| crystal | space group | system | theory | initial-state term of the binding energy shift ΔEB [eV] |
|---|---|---|---|---|
| Gd3MoO7 | P212121 | O 1s core level, reference: IrO2, in space group 136 | r2SCAN | -1.36 |